(010)-oriented Au3In5Sb surface in Imm2, No. 44, 7.0 Å film by PBEsol → electron work function 4.17 eV
(10-12)-oriented Hf2V3Re surface in P6_3/mmc, No. 194 by r²SCAN → electron work function 3.52 eV
(010)-oriented ordered InTe0.75Se0.25 surface in P2/c, No. 13, outermost layer In2TeSe, subsurface In2Te2 by r²SCAN+rVV10 → electron work function 4.47 eV
(0001)-oriented Sc2In surface in P6_3/mmc, No. 194, outermost layer Sc, subsurface ScIn by r²SCAN → electron work function 2.69 eV
(0001)-oriented MnCu4In surface in P6_3mc, No. 186, outermost layer In, subsurface Cu by r²SCAN → electron work function 4.58 eV
(310)-oriented Nb21S8 surface in I4/m, No. 87, outermost layer Nb, subsurface Nb and Nb by r²SCAN → electron work function 3.54 eV
(0001)-oriented ScRh6P4 surface in P-6, No. 174, outermost layer ScRh3P, subsurface Rh3P3 by r²SCAN → electron work function 4.36 eV
(010)-oriented V2FePt3 surface in Cmmm, No. 65, 5.7 Å film by r²SCAN+rVV10 (remark: not the ground state) → electron work function 4.94 eV
Hf3Si2, (101)-cut slab, about 8 Å thick, with Ta for the outermost Hf by vdW-DF3-opt2 → electron work function 4.27 eV
(31-1)-oriented Zr4Zn2S surface in C2/m, No. 12 by r²SCAN → electron work function 3.96 eV
BaPtBi in P-6m2, (11-22) surface by r²SCAN+rVV10 → electron work function 2.89 eV
(331)-oriented V2CrFe surface in Fm-3m, No. 225, no spin by PBEsol → electron work function 4.33 eV